Crystal, Space group, Functional, Result, measured
CdAsP, "I2₁2₁2₁, #24", r2SCAN+rVV10, shear elastic modulus 26 GPa; E-modulus 66 GPa, -
Mn₂Pt₉In, "P4/mmm, #123", r2SCAN, shear elastic modulus 76.8 GPa; E-modulus 207 GPa; Poisson's coefficient ν 0.35; mass density 17.8 g cm⁻³; modulus of hydrostatic compression 223 GPa; A_U 0.30, -
Rb6Si10O23, Amm2, r2SCAN, shear elastic modulus 31 GPa; E-modulus 73 GPa, -
Sr₂Ni₃IrGe₄, "P-4m2, #115", r2SCAN, shear elastic modulus 48.8 GPa; E-modulus 125 GPa; Poisson's coefficient ν 0.28; mass density 7.90 g cm⁻³; modulus of hydrostatic compression 94.8 GPa, -
Hf₂Ti₂N₃, "C2/m, #12", r2SCAN, shear elastic modulus 138 GPa; E-modulus 345 GPa; Poisson's coefficient ν 0.25; mass density 9.78 g cm⁻³; modulus of hydrostatic compression 231 GPa; A_U 0.31, -
Mg₂GeO₄, "Fd-3m, #227", r2SCAN, shear elastic modulus 109 GPa; E-modulus 271 GPa, "shear modulus 110 GPa (spinel, single crystal, 298 K)"
Sr₂IrC, "I-42d, #122", r2SCAN, shear elastic modulus 26.8 GPa; E-modulus 68.4 GPa; Poisson's coefficient ν 0.28; mass density 5.57 g cm⁻³; modulus of hydrostatic compression 40.0 GPa; A_U 9.2, -
CaMn(C₃H₂O₄)₂·4H₂O, "C2/c, #15", r2SCAN+U+rVV10, shear elastic modulus 14 GPa; E-modulus 37 GPa, -
Rb2LiSbCl6, Fm-3m, r2SCAN+rVV10, shear elastic modulus 13.8 GPa; E-modulus 35.3 GPa; Poisson's coefficient ν 0.28; mass density 3.13 g cm⁻³; modulus of hydrostatic compression 26.3 GPa; A_U 0.04, -
SrCo₄B₄, "P4₂/n, #86", r2SCAN, shear elastic modulus 116 GPa; E-modulus 291 GPa; Poisson's coefficient ν 0.26; mass density 6.45 g cm⁻³; modulus of hydrostatic compression 197 GPa; A_U 0.28, -
TiNb₇N₁₂, "Pm, #6", r2SCAN, shear elastic modulus 162 GPa; E-modulus 415 GPa, -
C₆H₉F₆NdO₉, "P-1, #2", r2SCAN+rVV10, shear elastic modulus 9.7 GPa; E-modulus 25.4 GPa; Poisson's coefficient ν 0.31; mass density 2.53 g cm⁻³; modulus of hydrostatic compression 22.2 GPa; A_U 2.5, -
UZr₄N₅, "I4/m, #87", r2SCAN, shear elastic modulus 141 GPa; E-modulus 351 GPa, -
Bi4V2O11, P1, r2SCAN, shear elastic modulus 15.9 GPa; E-modulus 40.1 GPa; Poisson's coefficient ν 0.26; mass density 6.20 g cm⁻³; modulus of hydrostatic compression 26.3 GPa; A_U 1.2, -
K2PdTe2, Immm, r2SCAN+rVV10, shear elastic modulus 11.5 GPa; E-modulus 30.1 GPa; Poisson's coefficient ν 0.31; mass density 4.58 g cm⁻³; modulus of hydrostatic compression 26.0 GPa; A_U 4.1, -
CaCu₂Al₂, "I4/mmm, #139", r2SCAN, shear elastic modulus 37.2 GPa; E-modulus 96.4 GPa; Poisson's coefficient ν 0.29; mass density 4.15 g cm⁻³; modulus of hydrostatic compression 78.2 GPa; A_U 0.24, -
V₇Rh, "I4/mmm, #139", r2SCAN, shear elastic modulus 68.3 GPa; E-modulus 185 GPa; Poisson's coefficient ν 0.36; mass density 7.25 g cm⁻³; modulus of hydrostatic compression 214 GPa; A_U 0.64, -
Ba2AgSn, Fm-3m, r2SCAN, shear elastic modulus 9.7 GPa; E-modulus 26.1 GPa; Poisson's coefficient ν 0.35; mass density 5.71 g cm⁻³; modulus of hydrostatic compression 28.3 GPa; A_U 4.6, -
Ir₂GeSb, "Pmc2₁, #26", r2SCAN, shear elastic modulus 78.8 GPa; E-modulus 205 GPa; Poisson's coefficient ν 0.30; mass density 13.8 g cm⁻³; modulus of hydrostatic compression 169 GPa; A_U 0.12, -
Y₂RhIrAl, "Imm2, #44", r2SCAN, shear elastic modulus 39.0 GPa; E-modulus 106 GPa; Poisson's coefficient ν 0.35; mass density 8.25 g cm⁻³; modulus of hydrostatic compression 120 GPa; A_U 1.4, -
LiNb₅O₈, "P2₁/c, #14", r2SCAN, shear elastic modulus 49 GPa; E-modulus 130 GPa, -
CaTaN₂, "R-3m, #166", r2SCAN, shear elastic modulus 158 GPa; E-modulus 381 GPa, -
Rh₂GeAs, "Pmc2₁, #26", r2SCAN, shear elastic modulus 84.8 GPa; E-modulus 220 GPa; Poisson's coefficient ν 0.29; mass density 9.57 g cm⁻³; modulus of hydrostatic compression 177 GPa; A_U 0.16, -
NiPd₃, "P4/mmm, #123", r2SCAN, shear elastic modulus 69.8 GPa; E-modulus 186 GPa; Poisson's coefficient ν 0.33; mass density 11.2 g cm⁻³; modulus of hydrostatic compression 187 GPa; A_U 0.88, -
IrPdPt, "P3m1, #156", r2SCAN, shear elastic modulus 102 GPa; E-modulus 273 GPa; Poisson's coefficient ν 0.33; mass density 18.5 g cm⁻³; modulus of hydrostatic compression 275 GPa; A_U 0.40, -
Ta₄C₃SCl, "R3m, #160", r2SCAN, shear elastic modulus 57 GPa; E-modulus 141 GPa, -
NiPtO3, R-3, r2SCAN+U, shear elastic modulus 79.2 GPa; E-modulus 210 GPa; Poisson's coefficient ν 0.33; mass density 9.47 g cm⁻³; modulus of hydrostatic compression 200 GPa; A_U 0.43, -
Ba₅SrLa₂Fe₄O₁₅, "Cc, #9", r2SCAN+U, shear elastic modulus 46 GPa; E-modulus 119 GPa, -
Sc₄AuC₂S, "P-6m2, #187", r2SCAN, shear elastic modulus 64.8 GPa; E-modulus 165 GPa; Poisson's coefficient ν 0.27; mass density 5.59 g cm⁻³; modulus of hydrostatic compression 121 GPa; A_U 0.14, -
Mg₉Sn₅, "R-3, #148", r2SCAN, shear elastic modulus 31.4 GPa; E-modulus 77.0 GPa; Poisson's coefficient ν 0.23; mass density 4.01 g cm⁻³; modulus of hydrostatic compression 47.0 GPa; A_U 0.54, -
Pt₁₄CuGe, "P4/mmm, #123", r2SCAN, shear elastic modulus 60 GPa; E-modulus 167 GPa, -
OsGa₁₅Bi₈P₈, "C2, #5", r2SCAN+rVV10, shear elastic modulus 33 GPa; E-modulus 84 GPa, -